DFT results

Task: estimate the r2SCAN result for Lu5In3O in I4/mcm.
Answer: Drude plasma energy 1.6 eV, r.m.s. band velocity at the Fermi level 0.38 ×10⁶ m/s, spin-summed Fermi-level DOS 0.17 per eV per atom, EPC constant λ 0.11, electron–phonon transport coupling constant λtr 0.12 and λtr-weighted median phonon energy 12 meV

Q: What does r2SCAN give for ScMo in P4/nmm?
A: The Drude plasma energy is 3.9 eV, the r.m.s. band velocity at the Fermi level is 0.41 ×10⁶ m/s, the ħω_ln is 19 meV, the Allen–Dynes root-mean-square phonon frequency ω2 is 23 meV, the electron-phonon coupling constant λ times mean square phonon energy is 130 meV² and the phonon energy at which the cumulative electron-phonon coupling λ(ω) reaches half its total is 22 meV.

Q: What does PBEsol+SOC give for cubic RhIrAl2 in Fm-3m, cubic?
A: The Drude plasma energy is 4.4 eV, the r.m.s. band velocity at the Fermi level is 0.51 ×10⁶ m/s, the ħω_ln is 18 meV, the Allen–Dynes root-mean-square phonon frequency ω2 is 26 meV, the electron-phonon coupling constant λ times mean square phonon energy is 120 meV² and the phonon energy at which the cumulative electron-phonon coupling λ(ω) reaches half its total is 19 meV.

Q: What does PBEsol give for B2 MnNi?
A: The spin-resolved plasma frequency (majority channel) is 4.1 eV, the density of states at the Fermi energy in the majority spin channel is 0.12 per eV per atom, the EPC constant λ (majority spin) is 0.067, the transport EPC parameter in the majority spin channel is 0.056, the Drude plasma energy ħω_p in the minority-spin channel is 3.7 eV and the minority-spin DOS at EF is 0.70 per eV per atom.

Q: What does r2SCAN give for orthorhombic Sc6Ru5Si in Cmmm, orthorhombic?
A: The Drude plasma energy is 4.5 eV, the r.m.s. band velocity at the Fermi level is 0.51 ×10⁶ m/s, the ħω_ln is 18 meV, the Allen–Dynes root-mean-square phonon frequency ω2 is 22 meV, the electron-phonon coupling constant λ times mean square phonon energy is 120 meV² and the phonon energy at which the cumulative electron-phonon coupling λ(ω) reaches half its total is 19 meV.

Task: estimate the r2SCAN result for tetragonal CaPd2P2 in I4/mmm, tetragonal.
Answer: Drude plasma frequency in the a direction 4.5 eV and ħω_p,c 6.2 eV

Q: What does PBEsol+SOC give for hexagonal Zr3RhIrIn3 in P-6, hexagonal?
A: The Drude plasma frequency in the a direction is 2.2 eV and the ħω_p,c is 4.4 eV.

Q: What does r2SCAN give for tetragonal Tm2Au2Sn in P42/mnm, tetragonal?
A: The Drude plasma frequency in the a direction is 2.8 eV and the ħω_p,c is 4.1 eV.

Q: What does r2SCAN give for HoNi4B in P6/mmm?
A: The Drude plasma energy is 3.7 eV, the r.m.s. band velocity at the Fermi level is 0.42 ×10⁶ m/s, the spin-summed Fermi-level DOS is 0.36 per eV per atom, the EPC constant λ is 0.23, the electron–phonon transport coupling constant λtr is 0.23 and the λtr-weighted median phonon energy is 16 meV.

Task: estimate the r2SCAN result for GaAl2C in P63/mmc.
Answer: Drude plasma frequency in the a direction 6.5 eV and ħω_p,c 3.3 eV

Q: What does r2SCAN give for A15 Zr3Hg?
A: The Drude plasma energy is 3.6 eV, the r.m.s. band velocity at the Fermi level is 0.38 ×10⁶ m/s, the ħω_ln is 15 meV, the Allen–Dynes root-mean-square phonon frequency ω2 is 16 meV, the electron-phonon coupling constant λ times mean square phonon energy is 87 meV² and the phonon energy at which the cumulative electron-phonon coupling λ(ω) reaches half its total is 16 meV.

Task: estimate the PBEsol result for tetragonal LaCo2GeP in I4mm, tetragonal.
Answer: spin-resolved plasma frequency (majority channel) 2.8 eV, density of states at the Fermi energy in the majority spin channel 0.34 per eV per atom, EPC constant λ (majority spin) 0.46, transport EPC parameter in the majority spin channel 0.45, Drude plasma energy ħω_p in the minority-spin channel 2.5 eV and minority-spin DOS at EF 0.24 per eV per atom

Q: What does PBEsol give for hexagonal CrCoGe in P63/mmc, hexagonal?
A: The ħω_p for each spin channel is 2.8 eV, the single-spin density of states at the Fermi energy is 0.48 per eV per atom, the electron–phonon coupling constant λ for each spin channel is 0.84 and the transport EPC parameter in each spin channel is 0.74.

Task: estimate the r2SCAN result for tetragonal Ta5As4 in I4/m, tetragonal.
Answer: Drude plasma energy 2.6 eV, r.m.s. band velocity at the Fermi level 0.40 ×10⁶ m/s, spin-summed Fermi-level DOS 0.30 per eV per atom, EPC constant λ 0.31, electron–phonon transport coupling constant λtr 0.30 and λtr-weighted median phonon energy 16 meV

Q: What does r2SCAN give for hexagonal Zr5SiSb3 in P63/mcm, hexagonal?
A: The Drude plasma frequency in the a direction is 2.3 eV and the ħω_p,c is 3.1 eV.

Q: What does r2SCAN give for LaRuSi3 in I4mm?
A: The Drude plasma energy is 4.3 eV, the r.m.s. band velocity at the Fermi level is 0.57 ×10⁶ m/s, the spin-summed Fermi-level DOS is 0.39 per eV per atom, the EPC constant λ is 0.47, the electron–phonon transport coupling constant λtr is 0.47 and the λtr-weighted median phonon energy is 20 meV.

Task: estimate the PBEsol result for monoclinic Nb7As4 in C2/m, monoclinic.
Answer: Drude plasma energy 2.5 eV, r.m.s. band velocity at the Fermi level 0.26 ×10⁶ m/s, spin-summed Fermi-level DOS 0.58 per eV per atom, EPC constant λ 0.58, electron–phonon transport coupling constant λtr 0.58 and λtr-weighted median phonon energy 16 meV

Task: estimate the r2SCAN result for Sc5ZrZn4 in P4/mmm.
Answer: Drude plasma frequency in the a direction 3.9 eV and ħω_p,c 2.0 eV

Task: estimate the r2SCAN result for Cu3Au-type PdCu3.
Answer: Drude plasma energy 7.2 eV, r.m.s. band velocity at the Fermi level 0.80 ×10⁶ m/s, ħω_ln 16 meV, Allen–Dynes root-mean-square phonon frequency ω2 20 meV, electron-phonon coupling constant λ times mean square phonon energy 48 meV² and phonon energy at which the cumulative electron-phonon coupling λ(ω) reaches half its total 18 meV

Q: What does r2SCAN give for rhombohedral LaY2Cu2Al7 in R-3m, rhombohedral?
A: The Drude plasma energy is 3.8 eV, the r.m.s. band velocity at the Fermi level is 0.48 ×10⁶ m/s, the ħω_ln is 20 meV, the Allen–Dynes root-mean-square phonon frequency ω2 is 24 meV, the electron-phonon coupling constant λ times mean square phonon energy is 180 meV² and the phonon energy at which the cumulative electron-phonon coupling λ(ω) reaches half its total is 20 meV.

Task: estimate the r2SCAN result for orthorhombic NbMoNi6 in Pmm2, orthorhombic.
Answer: Drude plasma energy 3.2 eV, r.m.s. band velocity at the Fermi level 0.26 ×10⁶ m/s, spin-summed Fermi-level DOS 0.65 per eV per atom, EPC constant λ 0.26, electron–phonon transport coupling constant λtr 0.26 and λtr-weighted median phonon energy 23 meV

Q: What does PBEsol give for orthorhombic MnAl2 in Cmcm, orthorhombic?
A: The ħω_p for each spin channel is 2.1 eV, the single-spin density of states at the Fermi energy is 0.24 per eV per atom, the electron–phonon coupling constant λ for each spin channel is 0.46 and the transport EPC parameter in each spin channel is 0.42.

Q: What does r2SCAN give for cubic Ti7SiN8 in Fm-3m, cubic?
A: The Drude plasma energy is 5.4 eV, the r.m.s. band velocity at the Fermi level is 0.46 ×10⁶ m/s, the ħω_ln is 30 meV, the Allen–Dynes root-mean-square phonon frequency ω2 is 38 meV, the electron-phonon coupling constant λ times mean square phonon energy is 1200 meV² and the phonon energy at which the cumulative electron-phonon coupling λ(ω) reaches half its total is 26 meV.

Task: estimate the PBEsol+SOC result for tetragonal Ta4CoP in P4/mcc, tetragonal.
Answer: Drude plasma energy 1.5 eV, r.m.s. band velocity at the Fermi level 0.19 ×10⁶ m/s, ħω_ln 17 meV, Allen–Dynes root-mean-square phonon frequency ω2 20 meV, electron-phonon coupling constant λ times mean square phonon energy 120 meV² and phonon energy at which the cumulative electron-phonon coupling λ(ω) reaches half its total 15 meV